Calculated properties

FrKSnO3 (space group C2/c) by r2SCAN => average Bader volume per Fr atom 37.7 Å^3, average Bader volume per K atom 18.7 Å^3, average Bader volume per Sn atom 12.3 Å^3, average Bader volume per O atom 17.2 Å^3